InHgCl (I4/mmm) by r2SCAN+rVV10 → volume of the unit cell 329.5 Å³, number of formula units Z 4
C15 Cr₂Zr by GGA-PBEsol → unit cell volume (24 atoms) 350.5 Å³
FeMn (P3̄m1) by GGA-PBEsol → unit cell volume 61.01 Å³, number of formula units Z 3
PtVS₄ (P2/m) by PBE+D3(BJ) → conventional cell volume (Z = 1) 104.2 Å³, volume per atom 17.36 Å³
TiAlPbLaO₆ (F4̄3m) by MACE-MPA-0 (machine-learned potential) → unit-cell volume (Z = 4) 471.9 Å³
MgCdS₂ (P4/mmm) by PET-OMAD-S (machine-learned potential) → volume of the conventional unit cell 74.84 Å³, number of formula units Z 1
FeCl₂ (Fm3̄m) by rev-vdW-DF2 (remark: not the ground state) → volume of the conventional unit cell (12 atoms) 232.1 Å³
Zn₇AuO₁₆ (P1̄) by r²SCAN → volume of the conventional unit cell 241.2 Å³, number of formula units Z 1